According to HSE03, Cu3Se2 (space group R32) has a density of states within about 0.2 eV of the Fermi level of 0.702 states/eV per atom.
According to BLYP, the CrMo2CN2(11-20) surface (space group P-6m2) (t_film = 7.0 Å) has a density of states within about 0.2 eV of the Fermi level of 0.495 states/eV per atom.
According to DFT-r2SCAN, Cs2AgSiBr5Cl (space group I4mm) has a density of states within about 0.2 eV of the Fermi level of 0.135 states/eV per atom, a shear modulus (Hill average) of 12.63 GPa, a Young's modulus (Hill average) of 32.58 GPa, an elastic constant C11 of 45.90 GPa, an elastic constant C12 of 21.85 GPa and an elastic constant C13 of 17.22 GPa.
At the DFT-HSE06 level, WNi4 (space group I4/m) ([110] axis strained uniaxially by -1.2%) shows a density of states within about 0.2 eV of the Fermi level of 0.523 states/eV per atom, an energy relative to the unstrained cell of 1.247 meV/atom and a uniaxial stress, positive in tension of -2.872 GPa.
According to r2SCAN+rVV10+SOC, the TaW5Mo4(110) surface (space group P4/mmm) (t_film = 4.5 Å) (remark: doubtful) has a density of states within about 0.2 eV of the Fermi level of 1.050 states/eV per atom.
According to mTASK, CaNiN (space group P4/mmm) has a density of states within about 0.2 eV of the Fermi level of 0.433 states/eV per atom and a mean Fermi velocity of 5.321 10⁵ m/s.
At the DFT (LDA) level, Rb2NaZnF6 (space group Fm-3m) (remark: doubtful: the average over energy may be far from the value at the Fermi level itself, and can even change the other way) shows a density of states within about 0.2 eV of the Fermi level of 0.827 states/eV per atom.
At the DFT-r2SCAN level, SrCaCuP2 (space group Cmc21) shows a density of states within about 0.2 eV of the Fermi level of 0.529 states/eV per atom.
According to DFT-HSE06, the (10-11) surface of WMoRu6 (space group P-3m1) (8.3 Å film) has a density of states within about 0.2 eV of the Fermi level of 0.693 states/eV per atom.
According to DFT-r2SCAN, SrNi2Si2N (space group I4/mmm) (+3% strain along [100], no Poisson relaxation) has a density of states within about 0.2 eV of the Fermi level of 0.335 states/eV per atom, an energy relative to the unstrained cell of 7.108 meV/atom and a uniaxial stress, positive in tension of 5.181 GPa.
At the optPBE-vdW level, Ta2VSi2Ge (space group Cmmm) shows a density of states within about 0.2 eV of the Fermi level of 0.562 states/eV per atom.
At the LAK level, Zr2Ti4GeAs2 (space group Amm2) (+3% biaxial strain parallel to (001)) shows a density of states within about 0.2 eV of the Fermi level of 0.375 states/eV per atom.
At the DFT-PBEsol level, Ti6In2N (space group P-3m1) shows a density of states within about 0.2 eV of the Fermi level of 1.213 states/eV per atom.
At the DFT-PBEsol level, YAg5 (space group F-43m) shows a density of states within about 0.2 eV of the Fermi level of 0.551 states/eV per atom.
According to mBEEF, Sn2GeSi (space group P3m1) (-0.75% biaxial strain parallel to (11-20)) has a density of states within about 0.2 eV of the Fermi level of 0.184 states/eV per atom, a mean Fermi velocity of 4.144 10⁵ m/s, an energy relative to the unstrained cell of 0.921 meV/atom and a mean in-plane stress, positive in tension of -0.727 GPa.
At the DFT-HSE06 level, Co3CuAl2 (space group P4mm) (remark: doubtful: it relaxed to a cell whose proportions differ from the given one's by over 8%) shows a density of states within about 0.2 eV of the Fermi level of 0.285 states/eV per atom, a spin polarisation near the Fermi level of -21.94 %, a shear modulus (Hill average) of 64.22 GPa, a Young's modulus (Hill average) of 163.4 GPa, an elastic constant C11 of 161.6 GPa and an elastic constant C12 of 105.5 GPa.
According to DFT (LDA), V2AlC MAX phase (space group P63/mmc) has a density of states within about 0.2 eV of the Fermi level of 0.541 states/eV per atom.
According to DFT-r2SCAN, HfV2SSe5 (space group P3m1) has a density of states within about 0.2 eV of the Fermi level of 0.397 states/eV per atom, a spin polarisation near the Fermi level of 79.28 % and a largest spin moment on one atom of 1.375 μB.
According to DFT-r2SCAN, TaRu3RhAl3 (space group Amm2) has a density of states within about 0.2 eV of the Fermi level of 0.293 states/eV per atom.
According to DFT-r2SCAN, Ru4NiPdAl4 (space group Amm2) has a density of states within about 0.2 eV of the Fermi level of 1.009 states/eV per atom.
According to rVV10, an isolated sheet of Hf2PSe2 (space group R-3m) (1L nanosheet) has a density of states within about 0.2 eV of the Fermi level of 0.318 states/eV per atom.
According to HSEsol, ScLa2Y (space group P4/mmm) has a density of states within about 0.2 eV of the Fermi level of 0.881 states/eV per atom and a mean Fermi velocity of 4.437 10⁵ m/s.
According to DFT (LDA), Ag2CdPbS2Se2 (space group Fmm2) (under +3.6% shear between [100] and [010]) has a density of states within about 0.2 eV of the Fermi level of 0.283 states/eV per atom, an energy relative to the unstrained cell of 0.548 meV/atom and a shear stress of 0.196 GPa.
At the DFT-r2SCAN level, the (001) surface of Zr2PtGe2 (space group C2/m) (17.4 Å film) shows a density of states within about 0.2 eV of the Fermi level of 0.598 states/eV per atom.